First-principles data

compound & space group & method & remark & result \\
\hline
monoclinic CrGaInF$_6$ & No. 5 & r2SCAN+U and HSE06 & signs depend on the cell's orientation & piezoelectric polarisation per unit strain, e$_{14}$ -0.04 C m⁻²; piezoelectric polarisation per unit strain, e$_{16}$ 0.10 C m⁻²; piezoelectric polarisation per unit strain, e$_{21}$ 0.31 C m⁻²; piezoelectric polarisation per unit strain, e$_{22}$ 0.20 C m⁻²; piezoelectric polarisation per unit strain, e$_{23}$ 0.24 C m⁻²; piezoelectric polarisation per unit strain, e$_{25}$ 0.03 C m⁻² \\
monoclinic SnBF$_5$ & No. 9 & r2SCAN+rVV10 and r2SCAN & signs depend on the cell's orientation & piezoelectric polarisation per unit strain, e$_{11}$ 0.64 C m⁻²; piezoelectric polarisation per unit strain, e$_{12}$ 0.06 C m⁻²; piezoelectric polarisation per unit strain, e$_{13}$ -0.02 C m⁻²; piezoelectric polarisation per unit strain, e$_{15}$ 0.07 C m⁻²; piezoelectric polarisation per unit strain, e$_{24}$ 0.12 C m⁻²; piezoelectric polarisation per unit strain, e$_{26}$ -0.14 C m⁻² \\
YTiO3 & Cc & r2SCAN+U and HSE06 & signs depend on the cell's orientation & piezoelectric polarisation per unit strain, e$_{31}$ 0.00 C m⁻²; piezoelectric polarisation per unit strain, e$_{32}$ 0.13 C m⁻²; piezoelectric polarisation per unit strain, e$_{33}$ 0.00 C m⁻²; piezoelectric polarisation per unit strain, e$_{35}$ -0.05 C m⁻² \\
triclinic FeCO$_5$ & No. 1 & r2SCAN+U+rVV10 and HSE06 & signs depend on the cell's orientation & piezoelectric polarisation per unit strain, e$_{21}$ 0.44 C m⁻²; piezoelectric polarisation per unit strain, e$_{22}$ 0.87 C m⁻²; piezoelectric polarisation per unit strain, e$_{23}$ -0.22 C m⁻²; piezoelectric polarisation per unit strain, e$_{24}$ 0.02 C m⁻²; piezoelectric polarisation per unit strain, e$_{25}$ 0.05 C m⁻²; piezoelectric polarisation per unit strain, e$_{26}$ -0.05 C m⁻² \\
monoclinic MgSrBaSi$_2$O$_7$ & No. 4 & r²SCAN & signs depend on the cell's orientation & piezoelectric polarisation per unit strain, e$_{34}$ -0.02 C m⁻²; piezoelectric polarisation per unit strain, e$_{36}$ 0.07 C m⁻² \\
monoclinic Al$_2$GaN$_3$ & No. 8 & r²SCAN & signs depend on the cell's orientation & piezoelectric polarisation per unit strain, e$_{31}$ -0.61 C m⁻²; piezoelectric polarisation per unit strain, e$_{32}$ 0.29 C m⁻²; piezoelectric polarisation per unit strain, e$_{33}$ 0.28 C m⁻²; piezoelectric polarisation per unit strain, e$_{35}$ 0.17 C m⁻² \\
monoclinic SmRb$_3$P$_2$S$_8$ & No. 4 & r2SCAN+rVV10 and r2SCAN & signs depend on the cell's orientation & piezoelectric polarisation per unit strain, e$_{34}$ -0.03 C m⁻²; piezoelectric polarisation per unit strain, e$_{36}$ -0.03 C m⁻² \\
cubic CsXeF$_7$ & No. 198 & r²SCAN & signs depend on the cell's orientation & piezoelectric polarisation per unit strain, e$_{14}$ -0.07 C m⁻² \\
Ni3Ti3Te2O16 & Cm & r2SCAN+U and HSE06 & signs depend on the cell's orientation & piezoelectric polarisation per unit strain, e$_{31}$ 0.54 C m⁻²; piezoelectric polarisation per unit strain, e$_{32}$ 0.20 C m⁻²; piezoelectric polarisation per unit strain, e$_{33}$ 0.32 C m⁻²; piezoelectric polarisation per unit strain, e$_{35}$ 0.28 C m⁻² \\
tetragonal Tb$_4$Na$_5$Si$_4$O$_{16}$F & No. 82 & r²SCAN & signs depend on the cell's orientation & piezoelectric polarisation per unit strain, e$_{14}$ -0.06 C m⁻²; piezoelectric polarisation per unit strain, e$_{15}$ -0.01 C m⁻²; piezoelectric polarisation per unit strain, e$_{31}$ -0.26 C m⁻²; piezoelectric polarisation per unit strain, e$_{36}$ -0.17 C m⁻² \\
GaSnIrS2 & Cm & r²SCAN & signs depend on the cell's orientation & piezoelectric polarisation per unit strain, e$_{31}$ -0.08 C m⁻²; piezoelectric polarisation per unit strain, e$_{32}$ 0.10 C m⁻²; piezoelectric polarisation per unit strain, e$_{33}$ -0.21 C m⁻²; piezoelectric polarisation per unit strain, e$_{35}$ -0.14 C m⁻² \\
BiTaO4 & Pnc2 & r²SCAN & signs depend on the cell's orientation & piezoelectric polarisation per unit strain, e$_{15}$ 1.80 C m⁻²; piezoelectric polarisation per unit strain, e$_{24}$ 2.48 C m⁻²; piezoelectric polarisation per unit strain, e$_{31}$ 1.00 C m⁻²; piezoelectric polarisation per unit strain, e$_{32}$ 2.21 C m⁻²; piezoelectric polarisation per unit strain, e$_{33}$ 2.22 C m⁻² \\
tolovkite (IrSbS) & P213 & r²SCAN & signs depend on the cell's orientation & piezoelectric polarisation per unit strain, e$_{14}$ -0.04 C m⁻² \\
tetragonal ZnMgS$_2$ & No. 122 & r²SCAN & signs depend on the cell's orientation & piezoelectric polarisation per unit strain, e$_{14}$ 0.22 C m⁻²; piezoelectric polarisation per unit strain, e$_{36}$ 0.25 C m⁻² \\
MgCdSn2P4 & I-4 & r2SCAN+rVV10 and r2SCAN & signs depend on the cell's orientation & piezoelectric polarisation per unit strain, e$_{14}$ 0.13 C m⁻²; piezoelectric polarisation per unit strain, e$_{15}$ 0.02 C m⁻²; piezoelectric polarisation per unit strain, e$_{31}$ 0.03 C m⁻²; piezoelectric polarisation per unit strain, e$_{36}$ 0.11 C m⁻² \\